1. tetragonal Ru6ZnSi in P4/mmm: HSE calculated band gap 0.00 eV